Q: What does r2SCAN+U give for MoO2F (I4/m)?
A: The theoretical smallest direct band-gap energy E_g,dir is 2.56 eV.

Task: estimate the r2SCAN result for CuAgAu (P21/m, #11).
Answer: bare plasma frequency ω_pl 7.24 eV, rms Fermi velocity ⟨v_F²⟩^(1/2) 10.4 ×10⁵ m/s, ρλ 10.3 ×10⁻¹⁶ Ω m², lowest plasma frequency ω_p 6.54 eV, maximum Drude plasma frequency 7.61 eV and resistivity × MFP along the best axis 8.56 ×10⁻¹⁶ Ω m²

Q: What does r2SCAN give for SmGdV2O8 (I-4m2, #119)?
A: The n(Sm 5d) per atom summed over filled states is 1.1, the Sm 5d-band center vs. VBM (occupied states) is -2.50 eV, the n(Gd 5d) per atom summed over filled states is 1.1, the Gd 5d-band center vs. VBM (occupied states) is -2.49 eV, the n(Gd 4f) per atom summed over filled states is 7.1 and the Gd 4f-band center vs. VBM (occupied states) is -1.95 eV.

Task: estimate the r2SCAN result for La2PdAu3In4 (P-4m2, #115).
Answer: La 5d partial density of states at the Fermi level per eV per La atom 1.03, La 4f partial density of states at the Fermi level per eV per La atom 0.11, Pd 4d partial density of states at the Fermi level per eV per Pd atom 0.30, Au 5d partial density of states at the Fermi level per eV per Au atom 0.11, In 5s partial density of states at the Fermi level per eV per In atom 0.047 and In 5p partial density of states at the Fermi level per eV per In atom 0.55

Q: What does r2SCAN give for the (11-20) Hf2CSb surface (R-3m, #166) (d_slab = 5.1 Å)?
A: The DOS within ~0.2 eV of E_F is 0.605 states/eV per atom.

Task: estimate the r2SCAN+rVV10 result for C16H14N4NiO6S4 (P-1, #2).
Answer: average Ni Bader charge 0.58 e, average C Bader charge 0.53 e, average O Bader charge -1.21 e, average N Bader charge -1.35 e, average H Bader charge 0.30 e and average S Bader charge -0.15 e

Q: What does r2SCAN give for BaTi28Tc26Pd4 (P4/mmm, #123)?
A: The net magnetic moment μ is 0.00 μB/atom.

Q: What does r2SCAN+DMFT at 600 K with J = 0.45 eV and a fixed double counting give for Hf4VC3S2 (P-3m1, #164) (j: 0.45, double counting: fixed, bands: r2scan, kelvin: 600)?
A: The DMFT magnetic-ion character of the band-edge states (lesser of the two edge values, 0 if there is no gap or a broad band defines it) is 0.00 %.

Task: estimate the r2SCAN+rVV10 result for Pb6LaO7Br (Cmcm).
Answer: La-site V_zz 5.22 ×10²¹ V/m², EFG asymmetry parameter η at the La site 0.46, abs(C_Q) for La 26.0 MHz, highest-frequency La NQR line 5.45 MHz, Br-site V_zz -3.44 ×10²¹ V/m² and EFG asymmetry parameter η at the Br site 0.48

Task: estimate the LDA result for Ga2GeTe (I-42d, #122) (at 4 gigapascals).
Answer: theoretical direct band gap 0.754 eV

Q: What does G0W0 from r2SCAN, with the vacuum from r2SCAN give for the (01-11) hexagonal La2O2S surface?
A: The G0W0 ionization potential of the most stable surface is 6.16 eV and the surface electron affinity from one-shot GW is 1.48 eV.

Task: estimate the r2SCAN result for Ca2VPt3Si4 (P-4m2, #115).
Answer: shortest Pt–Si bond length 2.43 angstrom, shortest V–Si bond length 2.49 angstrom and shortest Ca–Si bond length 3.17 angstrom

Task: estimate the r2SCAN+rVV10 and r2SCAN result for CdS (R3m, #160).
Answer: conduction-band Fröhlich electron–phonon coupling constant 0.531, electron-polaron binding energy E_b 20 meV, electron-polaron mass m_pol 0.17 mₑ, hole Fröhlich coupling constant 1.27, hole-polaron binding energy E_b 48 meV and hole polaron effective mass 1.3 mₑ

Task: estimate the PET-MAD-S 1.6 (machine-learned potential) result for Sn5GeSi4C2 (Cm, #8) (+2% equibiaxial strain in (001)).
Answer: lowest zone-centre optic mode frequency (negative when imaginary) 64.77 1/cm

Task: estimate the r2SCAN+rVV10 result for RbTbS2 (0001) covered by Hf2Ge (211) (remark: this method failed a lab check: work of separation).
Answer: ideal work of separation 0.290 J m-2

Q: What does r2SCAN give for Ca(Na) in NaLiBa2H6 (P4/mmm, #123) (1/4 substitution)?
A: The substitution energy is 0.30 eV.

Q: What does PET-MAD-S 1.6 (machine-learned potential) give for Pb4Hg2Se4TeS (Cm, #8)?
A: The formation energy from the elements is -0.40 eV atom⁻¹.

Task: estimate the r2SCAN result for RuIr2Sn7 (Fmm2).
Answer: Ru-site V_zz -3.79 ×10²¹ V/m², EFG asymmetry parameter η at the Ru site 0.05, abs(C_Q) for Ru 42.2 MHz and highest-frequency Ru NQR line 12.6 MHz

Task: estimate the r2SCAN result for ScMgIrCu (F-43m).
Answer: total DOS at the Fermi energy calculated with SOC 0.45 per eV per atom and cohesive energy with SOC 4.51 eV atom⁻¹

Task: estimate the r2SCAN+rVV10 result for TiAl(101) on C-ended Ti3AlC(001) (antiperovskite structure).
Answer: ideal work of separation 3.43 J m-2, work of adhesion W_ad (at most 2γ_metal) 3.43 J m-2, Young's contact angle 48 degrees and interfacial spacing d 1.96 angstrom

Q: What does r2SCAN + spin-orbit coupling give for electrons as charge carriers in AlGeS (R-3m, #166) (remark: The undoped crystal's own electrons and holes change the coefficient by 10 μV/K or more up to 10¹⁸ per cm³ at 600 K and up to 10¹⁹ at 900 K, and the second set's often at heavier doping and lower temperature too. Those values hang on the gap, and on giving electrons and holes the same relaxation time. r2SCAN usually makes a gap too narrow. HSE06 gives these bands a gap of 0.78 eV)?
A: The thermoelectric power (TEP) at 900 K with doping of 1e+18 per cubic centimetre is -19 μV K⁻¹, the thermoelectric power (TEP) at 900 K with doping of 1e+19 per cubic centimetre is -279 μV K⁻¹, the thermoelectric power (TEP) at 900 K with doping of 1e+20 per cubic centimetre is -306 μV K⁻¹ and the thermoelectric power (TEP) at 900 K with doping of 1e+21 per cubic centimetre is -137 μV K⁻¹.

Q: What does PET-OMAD-S (machine-learned potential) give for Al2Ga4P5As (P1, #1)?
A: The formation energy from the elements is -0.43 eV atom⁻¹.

Q: What does r2SCAN give for Y2Pd2Pb (P4/mbm, #127) (remark: metallic, and in good metals electrons carry most of the heat)?
A: The K/G is 2.90, the speed of longitudinal sound waves is 3.85 km s⁻¹, the shear-wave speed c_s is 1.87 km s⁻¹, the v_m is 2.10 km s⁻¹, the Debye characteristic temperature is 222 K and the κ_L,min is 0.53 W/mK.

Task: estimate the PBEsol result for the (100) surface of CaMgPt2Al (I-4m2) (12.3 Å film).
Answer: DOS within ~0.2 eV of E_F 0.399 states/eV per atom

Q: What does r2SCAN give for CaAu4Ge (Pmma, #51)?
A: The imaginary dielectric function ε_2 (interband only) at 3 eV is 11 and the imaginary dielectric function ε_2 (interband only) at 5 eV is 5.3.

Task: estimate the HSE06 result for Ca3NpHf2N6 (C2/m, #12).
Answer: theoretical smallest direct band-gap energy E_g,dir 0.77 eV

Task: estimate the r2SCAN shifted to the HSE06 gap result for AgVF6 (P42/mcm, #132).
Answer: theoretical E_onset − E_g 0.06 eV, photon energy hν at the 10 per micron onset of direct absorption 2.74 eV, direct absorption coefficient at 589 nm 0.00 per μm and theoretical maximum power conversion efficiency of a 0.5 μm thick solar cell from direct absorption 10.1 %

Task: estimate the r2SCAN+rVV10 result for (Ta2O5)0.53(Bi2O3)0.47 glass (remark: a learned potential made the glass).
Answer: Cahill–Pohl κ_min at room temperature 0.60 W/mK, high-temperature minimum thermal conductivity (Cahill model) 0.63 W/mK, P-wave velocity V_P 3.34 km s⁻¹ and shear wave velocity 1.79 km s⁻¹

Task: estimate the r2SCAN result for Fe2IrAl3 (P4/mmm, #123).
Answer: modulus of the Fe atomic spin moment with SO coupling 2.25 Bohr magnetons

Task: estimate the r2SCAN+rVV10 with HSE06 band edges result for interstitial H in CdMoTeO6 (P-421m).
Answer: FWHM at room temperature of the luminescence from hole capture by a centre of charge 0 0.70 eV

Task: estimate the r2SCAN+rVV10 result for La6Sb2Se3S (C2/m, #12).
Answer: barycentre of the filled part of the Sb 5p band referenced to the Fermi energy -2.44 eV, n(Se 4p) per atom summed over filled states 4.5, barycentre of the filled part of the Se 4p band referenced to the Fermi energy -4.32 eV, n(S 3p) per atom summed over filled states 4.5 and barycentre of the filled part of the S 3p band referenced to the Fermi energy -4.57 eV

Task: estimate the r2SCAN result for La2SnO5 (Pbam, #55).
Answer: conduction-band Fröhlich electron–phonon coupling constant 1.58, electron-polaron binding energy E_b 103 meV, electron-polaron mass m_pol 0.57 mₑ, hole Fröhlich coupling constant 3.49, hole-polaron binding energy E_b 236 meV and hole polaron effective mass 5.0 mₑ